DFT results

r²SCAN run on Sc5Ir4Si10 (P4/mbm) finished: cell volume = 622.1 Å³, number of formula units Z = 2
SevenNet-l3i5 (machine-learned potential) run on Mg3Sc2O6 (R3m) finished: cell volume (hexagonal axes, Z = 3) = 411.6 Å³
GGA-PBE run on δ-TiCu (P4/mmm) finished: cell volume (Z = 1) = 28.74 Å³
PET-OMAD-S (machine-learned potential) run on TaVN2 (Imm2) finished: cell volume (Z = 4) = 153.6 Å³, volume per atom = 9.600 Å³
GGA-PBEsol run on Pd2AgZn (P4/mmm) finished: cell volume = 58.48 Å³, number of atoms in the cell = 4
PET-OMat-S (machine-learned potential) run on Fe4Te3S5 (R3) finished: cell volume (hexagonal axes, 36 atoms) = 569.8 Å³
r²SCAN run on SnSi3 (Pmmn) finished: cell volume = 187.3 Å³, number of formula units Z = 2
r²SCAN run on BaAg (Pm-3m) finished: cell volume (2 atoms) = 67.90 Å³, volume per atom = 33.95 Å³
r²SCAN run on Li3Al2GaO6 (C2/m) finished: cell volume (Z = 2) = 198.5 Å³
r²SCAN run on L21 Co2FeAl finished: cell volume (16 atoms) = 181.2 Å³
r²SCAN run on CsTa18Nb4S4 (P4/mmm) finished: cell volume (27 atoms) = 529.7 Å³
r2SCAN+U run on In11GaW12O48 (Cmmm) finished: cell volume (Z = 2) = 1725 Å³
r²SCAN run on NaLi2Cu2O4 (C2/m) finished: cell volume = 188.1 Å³, number of formula units Z = 2
optB86b-vdW run on CaAs2O6 (P-31m) finished: cell volume = 104.5 Å³, number of formula units Z = 1
PET-OMat-S+D3(BJ) (machine-learned potential) run on Cd3Br4Cl2 (P-1) finished: cell volume = 252.5 Å³, number of atoms in the cell = 9, volume per atom = 28.05 Å³
GGA-PBEsol run on Al6PAs2Sb3 (Cm) (remark: doubtful: it relaxed to a cell whose proportions differ from the given one's by over 8%) finished: cell volume (24 atoms) = 609.9 Å³
r2SCAN+rVV10 run on Ce2Co3P2N2 (I4/mmm) finished: cell volume = 250.2 Å³, number of atoms in the cell = 18
r²SCAN run on MgPd4 (I4/m) finished: cell volume = 151.4 Å³, number of formula units Z = 2, volume per atom = 15.14 Å³
PET-OMat-S (machine-learned potential) run on wurtzite indium antimonide (P63mc) finished: cell volume = 146.1 Å³, number of atoms in the cell = 4
MACE-MPA-0 (machine-learned potential) run on HfTaGe (I4/mmm) finished: cell volume (12 atoms) = 220.9 Å³, volume per atom = 18.41 Å³
r²SCAN run on NaCoNiAs2 (I-4m2) finished: cell volume = 161.8 Å³, number of formula units Z = 2, volume per atom = 16.18 Å³
GGA-PBE run on SrPbY4O8 (Amm2) finished: cell volume (28 atoms) = 430.4 Å³, volume per atom = 15.37 Å³
MACE-MPA-0 (machine-learned potential) run on ferroelectric LiNbO3 (R3c) finished: cell volume (hexagonal axes, 30 atoms) = 335.5 Å³, volume per atom = 11.18 Å³
PET-MAD-S 1.6 (machine-learned potential) run on CaMgNF (I-4m2) finished: cell volume (16 atoms) = 213.6 Å³, volume per atom = 13.35 Å³